Calculated properties

| crystal | space group | theory | unit-cell volume [Å³] | number of formula units Z |
|---|---|---|---|---|
| trigonal CaScCu2Pb2 | P-3m1 | SevenNet-0 (machine-learned potential) | 136.5 | 1 |